DFT results

## C16H13N3O4S2 in P-1
r²SCAN+rVV10 results
formation energy per atom: -0.14 eV atom⁻¹

## Ca₃HfZr₂N₆ in C2/m, monoclinic
DFT-r2SCAN results
electric field gradient V_zz at Hf: 6.83 ×10²¹ V/m²
asymmetry parameter η of the Hf EFG tensor: 0.05
magnitude of the Hf quadrupole coupling constant: 556 MHz
Hf NQR frequency ν_NQR (highest line): 119 MHz
electric field gradient V_zz at Zr: 3.02 ×10²¹ V/m²
asymmetry parameter η of the Zr EFG tensor: 0.04

## TaRu₃ in P6̄m2, hexagonal
DFT-r2SCAN results
dν/dP of the highest-wavenumber mode: 1.8 cm-1/GPa
−∂ln ν/∂ln V for the topmost phonon mode: 2.13
lowest mode Grüneisen parameter γ_i, excluding modes below 50 cm-1: 0.99
elastic bulk modulus: 283 GPa

## Ba₃Rh₄Zn₂ in C2/m, monoclinic
DFT-r2SCAN results
K_0: 58 GPa

## BaPt₂Sn₂ in P2₁/m, monoclinic
DFT-r2SCAN results
density: 10.46 g/cm³
energy relative to the most stable decomposition products: -49 meV/atom
cohesive energy (E_coh): 4.83 eV atom⁻¹
electronic DOS g(E_F): 0.43 per eV per atom

## Bi₄Te₅Se in C2/m, monoclinic
r²SCAN + spin-orbit coupling results
remark: The undoped crystal's own electrons and holes change the coefficient by 10 μV/K or more up to 10²¹ per cm³ at 300 K, up to 10²¹ at 600 K and up to 10²¹ at 900 K, and the second set's often at heavier doping and lower temperature too. Those values, of which some even have their sign reversed, hang on the overlap, and on giving electrons and holes the same relaxation time. r2SCAN can close a real gap. HSE06 gives these bands no gap
σ/τ (no doping, third principal direction, T = 300 K): 3.5 ×10¹⁸ per Ω m s
σ/τ (no doping, third principal direction, T = 600 K): 4.6 ×10¹⁸ per Ω m s
σ/τ (no doping, third principal direction, T = 900 K): 5.9 ×10¹⁸ per Ω m s

## SrMgSn₂O₆ in R3, rhombohedral
DFT-HSE06 results
theoretical E_g^dir: 4.362 eV
direction-averaged hole mass m_h (harmonic mean): 3.029 mₑ

## Ba₂Sr₂SnGeS₈ in Pm, monoclinic
DFT-HSE06 results
theoretical E_gap: 3.48 eV

## B1 magnesium sulphide, Zn_Mg defect, optimal growth conditions for forming the defect
r²SCAN with HSE06 band edges results
charge-state +2 formation energy (E_F at the VB maximum): 0.90 eV
charge-state +1 formation energy (E_F at the VB maximum): 0.59 eV
charge-state 0 formation energy (E_F at the VB maximum): 0.75 eV
charge-state -1 formation energy (E_F at the VB maximum): 4.62 eV
charge-state -2 formation energy (E_F at the VB maximum): 8.98 eV

## melt-quenched amorphous tantalum hafnium oxide (Ta₀.₆₅Hf₀.₃₅O₂.₃₂₅)
r²SCAN+rVV10 results
remark: a learned potential made the glass; this method failed its lab check; its conductivities tend to be low
k_AF (T = 100 K): 0.357 W/m-K
k_AF (T = 150 K): 0.480 W/m-K
k_AF (T = 200 K): 0.571 W/m-K
k_AF (T = 250 K): 0.639 W/m-K
k_AF (T = 400 K): 0.757 W/m-K
k_AF (T = 500 K): 0.796 W/m-K

## VMoB₂ in Amm2, orthorhombic, spin-orbit: if heavy
r²SCAN with the coupling to phonons results
linear specific heat coefficient γ_el (r2SCAN, incl. any SOC correction): 6.42 mJ/(mol K²)

## Ba₂AgAl₄Ge₃ in P4̄m2, tetragonal
DFT-r2SCAN results
spectral reflectance R(λ) at 450 nm: 54 %
spectral reflectance R(λ) at 550 nm: 56 %
spectral reflectance R(λ) at 633 nm: 51 %
spectral reflectance R(λ) at 650 nm: 51 %

## Zn₁₅RuO₁₆ in P1, triclinic
DFT-HSE06 results
theoretical E_gap: 1.07 eV

## Sr₂MgAg₄Ge₃ in P4̄m2, tetragonal
DFT-r2SCAN results
formation energy per atom: -0.31 eV atom⁻¹

## bismuth telluride iodide in R3̄m, rhombohedral
r²SCAN+rVV10 results
modulus of rigidity (G): 10 GPa
Young's modulus E: 26 GPa

## Zn₂FeTa₂O₈ in C2/c, monoclinic
DFT-HSE06 results
theoretical lowest direct bandgap: 3.19 eV
theoretical energy gap including spin-orbit interaction: 3.12 eV

## SrCa2F6 in P-31m, +1.6% biaxial strain in the (0001) plane, other dimensions held
WC results
total energy per atom referenced to zero strain: 3.825 meV/atom
average in-plane stress (tensile positive): 2.262 GPa

## RbLuZnF₆ in Pnma, orthorhombic
PBE0 results
electronic dielectric constant: 2.06
min ω_opt(Γ): 29 cm^-1
highest zone-centre vibrational frequency including the LO shift: 510 cm^-1

## SrIrZn₂(112̄0) surface in R3̄m, rhombohedral, 8.6 Å slab
HSE03 results
remark: doubtful: it includes the strain energy of another functional's geometry
surface energy γ: 0.98 J/m²

## Ba₂LuCmO₆ in Fm3̄m, cubic
DFT-r2SCAN results
real permittivity ε′ at 633 nm: 2.0
imaginary part of the dielectric constant at a wavelength of 633 nm: 1.5

## Al₄SnSiTe₂ in I4̄, tetragonal, in the Al₄SnSiSe₂ lattice
DFT-r2SCAN results
remark: doubtful
average electronic part of the relative permittivity: 10.34
directionally averaged long-wavelength refractive index: 3.215

## CsCrSnF₆ in Cm, monoclinic
r²SCAN+U results
b-axis hole effective mass: 3.0 mₑ
m_h* (∥ a): 3.6 mₑ

## MgCoF₅ in C2/c, monoclinic
r²SCAN+U results
remark: without LO-TO splitting
top zone-centre optical mode: 637 cm^-1

## BaSc₂S₄ in Pnma, orthorhombic, for T = 300 K
DFT-r2SCAN results
median v_g of heat-carrying phonons along the κ_max direction: 1.8 km/s
τ_median of heat carriers along the axis of largest κ: 6.1 ps

## HoAl3(BO3)4 in R32, N on O's site, site 9e at 0.59 0 0.5, in the growth that favours it most
r²SCAN with HSE06 band edges results
remark: further charges may be stable
defect formation energy at mid-gap: 2.02 eV

## CrNi₄ in I4/m, tetragonal, in the WNi₄ lattice
DFT-r2SCAN results
density of states N(E) averaged over approximately E_F ± 0.2 eV: 1.313 states/eV per atom

## Y₂ScZrN₄ in P2/m, monoclinic
DFT-r2SCAN results
44 component of the elastic stiffness tensor in Voigt notation: 155 GPa
55 component of the elastic stiffness tensor in Voigt notation: 154 GPa
66 component of the elastic stiffness tensor in Voigt notation: 146 GPa
15 component of the elastic stiffness tensor in Voigt notation: -4.1 GPa
25 component of the elastic stiffness tensor in Voigt notation: 2.7 GPa
35 component of the elastic stiffness tensor in Voigt notation: -1.6 GPa

## Mg₆CrN₅ in P6₃/mcm, hexagonal
DFT-r2SCAN results
net magnetization: 0.00 μB per atom

## CaYCuSe₃(001) surface in Cmcm, orthorhombic, terminated by half a plane of CaCuSe, with Se beneath
DFT-r2SCAN results
energy of occupied surface states above the valence band maximum: 0.50 eV
mean in-plane tensile surface stress: -0.2 N/m

## Ca4PtZn in C2/c
DFT-r2SCAN results
DOS at E_F: 0.64 per eV per atom

## La(NO₃)₃ in P2₁/c, monoclinic
r²SCAN+rVV10 results
mean net atomic charge of La from Bader analysis: 2.30 e
mean net atomic charge of N from Bader analysis: 0.90 e
mean net atomic charge of O from Bader analysis: -0.56 e

## Na₂Co(SO₄)₂·4H₂O in P2₁/c, monoclinic
r²SCAN+U results
net magnetization: 0.12 μB per atom